* Pd4GeSi (space group P-6m2): GGA-PBE cell volume 89.36 Å³, number of formula units Z 1